First-principles data

formula; space group; system; functional; remark; result
BaMg2Au2Ga2; R-3m; -; DFT (r2SCAN); -; "shear modulus of elasticity 22.5 GPa; Young's modulus of elasticity 59.9 GPa; Poisson's ratio 0.33; ρ 7.35 g/cm³; B 55.2 GPa; universal anisotropy index A^U 0.79"
LiPb2B5O10; P21/m; -; DFT (r2SCAN); -; maximum polar LO phonon wavenumber 1465 cm^-1
molybdic anhydride-II; -; nickel-for-molybdenum substitution; hybrid DFT (HSE06); -; "zero-phonon line (ZPL) for electron capture at q = 0 1.80 eV; lattice relaxation energy for electron capture by the 0 charge state 1.35 eV; average vibrational quantum for electron capture by a centre of charge 0 79 meV; lower-bound Huang-Rhys factor for capture of an electron by the defect with charge 0 17.1; classical ΔEb for nonradiative electron capture at charge 0 0.04 eV"
ScPSe2S2; P-1; -; r2SCAN and r2SCAN+rVV10; -; maximum polar LO phonon wavenumber 555 cm^-1
LaAuSi; P-6m2; -; DFT (r2SCAN); -; "σ_abs/V for a small spherical nanoparticle in water at λ = 400–700 nm 18 μm²/μm³; σ_abs/V for a small spherical nanoparticle in water at λ = 700–1350 nm 6.8 μm²/μm³"
NaRhS2; P-3m1; -; DFT-PBEsol; doubtful; "direction-averaged optical dielectric constant 11.48; directionally averaged long-wavelength refractive index 3.388"
La2Au3Ga2; Cmcm; -; DFT (r2SCAN); -; DOS at EF with SOC 0.58 per eV per atom
CaLa2Cu2Al7; R-3m; -; DFT (r2SCAN); -; "reflectance at 450 nm 62 %; reflectance at 550 nm 63 %; reflectance at 633 nm 64 %; reflectance at 650 nm 64 %"
InAlSe3; Cc; -; r2SCAN+SOC; -; computed lowest direct bandgap 1.665 eV
CaAs2P; P-1; -; DFT (r2SCAN); -; "average atomic basin volume of calcium from Bader analysis 14.3 Å³; average atomic basin volume of arsenic from Bader analysis 27.2 Å³; average atomic basin volume of phosphorus from Bader analysis 20.8 Å³"
LiY3; P63/mmc; -; DFT (r2SCAN); -; ΔHf 0.20 eV atom⁻¹
Ca2SiSe4; Pnma; -; r2SCAN+U, scaled to measurement; relaxed in a higher quartet, so perhaps too high; Mn²⁺ luminescence energy from r2SCAN+U 1.68 eV
cotunnite-type plumbous bromide; -; holes in the valence band; r2SCAN with spin–orbit coupling; -; "absolute Seebeck coefficient S(T = 300 K) at doping level N = 1e+18 cm⁻³ 763 μV/K; absolute Seebeck coefficient S(T = 300 K) at doping level N = 1e+19 cm⁻³ 565 μV/K; absolute Seebeck coefficient S(T = 300 K) at doping level N = 1e+20 cm⁻³ 367 μV/K; absolute Seebeck coefficient S(T = 300 K) at doping level N = 1e+21 cm⁻³ 168 μV/K"
Y3Rh2Ga9; Immm; -; DFT (r2SCAN); -; "second-order elastic constant C44 84.3 GPa; second-order elastic constant C55 80.7 GPa; second-order elastic constant C66 76.1 GPa"
Ba3InGa2O8; C2/m; -; DFT (r2SCAN); -; "E above hull 73 meV per atom; cohesion energy 4.99 eV atom⁻¹; ρ 5.97 g/cm³"
titanium niobate; Cm; holes in the valence band; HSE06 with spin–orbit coupling; The holes are so heavy that they may hop rather than move in bands, which the calculation assumes; "absolute Seebeck coefficient S(T = 300 K) at doping level N = 1e+18 cm⁻³ 713 μV/K; absolute Seebeck coefficient S(T = 300 K) at doping level N = 1e+19 cm⁻³ 514 μV/K; absolute Seebeck coefficient S(T = 300 K) at doping level N = 1e+20 cm⁻³ 314 μV/K; absolute Seebeck coefficient S(T = 300 K) at doping level N = 1e+21 cm⁻³ 102 μV/K"
double perovskite Ba2CoReO6; -; niobium-for-rhenium substitution, 1/4 substitution; r2SCAN+rVV10; not the ground state; "net spin magnetic moment per cell 10 μ_B; max. atomic spin moment ms 2.599 μ_B"
Co3Au; Pmmn; -; DFT (r2SCAN); -; ΔHf 0.14 eV atom⁻¹
chalcopyrite silver aluminum ditelluride; -; (211) surface plane; DFT (r2SCAN); -; surface formation energy 0.41 J m⁻²
P-3m1 HfS2(0001) on P-3m1 CaCd2Sb2(0001); -; -; r2SCAN+rVV10 with HSE06 band edges; -; "valence band offset of HfS2 with respect to CaCd2Sb2 -1.62 eV; conduction band offset of HfS2 with respect to CaCd2Sb2 -0.349 eV"
Ti4PbSiN2; P-6m2; -; PET-OMat-S (machine-learned potential); without LO-TO splitting; maximum zone-center phonon frequency (no LO-TO splitting) 547 cm^-1
ScAl3N4; Cm; -; DFT (r2SCAN); -; "E above hull 157 meV per atom; cohesion energy 5.86 eV atom⁻¹; ρ 3.33 g/cm³"
SrEuAu2Sb2; P-3m1; -; r2SCAN+rVV10; -; "Eu 5d electron count per atom (filled states) 1.6; Eu 4f electron count per atom (filled states) 6.9; mean energy of the filled europium 4f states measured from the Fermi level -0.40 eV; Au 5d electron count per atom (filled states) 9.7; mean energy of the filled gold 5d states measured from the Fermi level -5.34 eV; Sb 5s electron count per atom (filled states) 1.6"
Sn4Ge4Se5Te3; Pm; -; MS1; -; electron effective mass m* 0.22 m0